Q: What does r2SCAN give for VNiPd14 (space group P4/mmm, No. 123)?
A: The spin polarisation of current is 10 %.

Q: What does r2SCAN give for Sr8CoMn2N8 (space group C2/m, No. 12)?
A: The spin polarisation of current is 100 %.

Task: estimate the r2SCAN result for NaAg2F4 (space group I41/amd, No. 141).
Answer: spin polarisation of current -100 %